crystal	space group	case	functional	remark	result	observed
rhombohedral Ba2Pt6GaP	No. 166	-	r2SCAN meta-GGA	-	4p orbital population per Ga atom (occupied states) 2.5; band center ε_4p − EF of occupied Ga states -3.36 eV; 3p orbital population per P atom (occupied states) 3.7; band center ε_3p − EF of occupied P states -5.21 eV	-
hexagonal Ta2FeAl3	No. 194	-	r2SCAN meta-GGA	-	CIE 1976 lightness 77; CIELAB a* 1; CIE b* 0.00; chroma (C*ab) 1	-
D019 Mn3Sn	-	single zirconium impurity atom	r2SCAN meta-GGA	it replaces Mn; with a chemical potential of 0.0 eV for the replaced atom	dissolution energy from the elemental solute -0.49 eV	-
Sc2GeO5	C2/c	+2% uniaxial strain along [010]	r²SCAN+rVV10	-	theoretical band gap 4.84 eV	-
trigonal Ca3Mg2Cu2P4	No. 164	-	r2SCAN meta-GGA	-	atomic volume 19.7 Å3/atom	-
orthorhombic SrI2	No. 62	-	HSE06 hybrid DFT	-	ε_inf 3.54; real part of the refractive index 1.88; linear birefringence 0.030; electronic zero-frequency reflectivity R(0) 0.094; electronic dipole polarizability 13.9 Å³ per formula unit	SrI2 (Pbca): refractive index = 2.05 (at 435 nm, Eu-doped)
tetragonal LaPuPd2As2O2	No. 99	-	r2SCAN meta-GGA	-	cohesive energy 5.29 eV per atom; ρ 9.00 g/cm³; formation enthalpy with spin-orbit coupling -1.949 eV per atom	-
hexagonal YbNi4B	No. 191	-	r2SCAN meta-GGA	-	average Bader volume of Yb 14.2 Å^3; average Bader volume of Ni 12.6 Å^3; average Bader volume of B 7.6 Å^3	-